DFT results

Q: What does r2SCAN meta-GGA give for tetragonal La5RhAg4 (P4/mmm)?
A: The DOS(EF) is 0.86 per eV per atom.

Q: What does r2SCAN meta-GGA give for tetragonal SrAg9Al2 (I41/amd)?
A: The DOS(EF) is 0.34 per eV per atom.

Task: estimate the r2SCAN+rVV10 result for VSbTe4 (C2/m).
Answer: DOS(EF) 0.37 per eV per atom

Task: estimate the r2SCAN meta-GGA result for monoclinic Ba2Pt3NbO12 (C2).
Answer: DOS(EF) 0.19 per eV per atom